Sc$_{2}$InN [R-3m, #166] (+1% uniaxial strain along [0001]) was studied in DFT (PBEsol), where its DOS near E$_{F}$ (about ±0.2 eV) equals 0.523 states/eV per atom, its mean Fermi velocity ⟨v$_{F}$⟩ equals 4.437 10⁵ m/s, its strain energy per atom equals 0.948 meV atom⁻¹ and its axial stress under uniaxial loading (tensile positive) equals 1.908 GPa.